First-principles data

PbHgZn2Se4 [P3m1] by HSE → volume of the unit cell (Z = 1) 226.0 Å³
wurtzite GaP [P63mc] by PET-OMat-S+D3(BJ) (machine-learned potential) → volume of the unit cell 80.81 Å³, number of atoms in the cell 4
Mg2Cd3ZnO6 [P2/m] by SevenNet-0 (machine-learned potential) → volume of the unit cell 147.8 Å³, number of atoms in the cell 12, volume per atom 12.32 Å³
Y2Ga6As3N5 [Amm2, no. 38] by PET-MAD-S 1.6 (machine-learned potential) → volume of the unit cell 521.9 Å³, number of atoms in the cell 32, volume per atom 16.31 Å³
CaPbSe2 [P4/mmm, no. 123] by revPBE → volume of the unit cell (Z = 1) 116.9 Å³
UNi4Al [F-43m] by BEEF-vdW → volume of the unit cell (24 atoms) 331.1 Å³, volume per atom 13.79 Å³
RbInSnI6 [Imma, no. 74] by r2SCAN+rVV10 → volume of the unit cell 1863 Å³, number of formula units Z 4
TlC4O2F2 [P-1, no. 2] by GGA-PBEsol → volume of the unit cell 247.4 Å³, number of formula units Z 2, volume per atom 13.74 Å³